Simulation summary

* Sn3Ge2Si [I-4m2]: PET-OMat-S (machine-learned potential) second-order elastic constant C44 38.01 GPa, ν_VRH 0.241, empirical Vickers hardness estimate 4.457 GPa, polycrystalline longitudinal sound velocity 4.160 km/s, speed of sound (shear waves, polycrystal) 2.431 km/s, elastic Debye temperature θ_D 260.2 K